Calculated properties

With rev-vdW-DF2, we obtain for Mo3WS8 (Imm2) a unit cell volume of 430.2 Å³ and a number of atoms in the cell of 24.

Calculations on SnSiO4 (Cmmm) with rigid-ion Morse (force field) yield a unit cell volume of 121.0 Å³ and a number of formula units Z of 2.

Calculations on MoTi$_7$N$_8$ (R3m, rhombohedral) with DFT (r2SCAN) yield a unit-cell volume (hexagonal axes) of 458.4 Å³ and a number of formula units Z of 3.

Calculations on ordered NaAgGe$_{0.5}$Sn$_{0.5}$ (P$\bar{6}$m2, hexagonal) with r²SCAN+SOC yield a cell volume V of 124.9 Å³ and a number of atoms in the cell of 6.

With r²SCAN+U, we obtain for CsCu3Co4Ge2O12 (P321) a conventional cell volume (Z = 1) of 269.1 Å³ and a volume per atom of 12.23 Å³.

With DFT (r2SCAN), we obtain for cubic ZnTe a cell volume of 228.5 Å³ and a number of atoms in the cell of 8.

With DFT (r2SCAN), we obtain for AgNi$_2$Cr (P4/mmm, tetragonal) a cell volume of 49.12 Å³, a number of atoms in the cell of 4 and a volume per atom of 12.28 Å³.

With r²SCAN+rVV10, we obtain for WPtSe$_3$ (P2$_1$/c, monoclinic) a unit cell volume (60 atoms) of 1291 Å³ and a volume per atom of 21.51 Å³.

With DFT (r2SCAN), we obtain for RuSi$_4$P$_4$ (Cc, monoclinic) a unit-cell volume of 610.9 Å³ and a number of formula units Z of 4.

With SevenNet-l3i5 (machine-learned potential), we obtain for C49 ZrSi$_2$ a volume of the unit cell of 202.3 Å³ and a number of formula units Z of 4.

With DFT (PBEsol), we obtain for Sc4Pt2AuAg (R-3m) a volume of the unit cell (hexagonal axes) of 434.9 Å³ and a number of formula units Z of 3.

With DFT (r2SCAN), we obtain for Y7InO12 (Pm) a unit-cell volume of 271.8 Å³ and a number of atoms in the cell of 20.

Calculations on Co$_4$ScBaP$_4$ (P4/mmm, tetragonal) with DFT (r2SCAN) yield a unit cell volume (Z = 1) of 152.2 Å³.

With r²SCAN+D3(BJ)-ATM, we obtain for TiNbCu4 (Immm) a cell volume V of 157.0 Å³, a number of formula units Z of 2 and a volume per atom of 13.09 Å³.

With DFT (r2SCAN), we obtain for ZrSnS4 (Cmmm) a cell volume of 278.6 Å³, a number of formula units Z of 2 and a volume per atom of 23.21 Å³.

With r²SCAN+rVV10, we obtain for Cd$_2$Rb$_2$O$_3$ (C2/m, monoclinic) a cell volume V of 275.0 Å³, a number of atoms in the cell of 14 and a volume per atom of 19.64 Å³.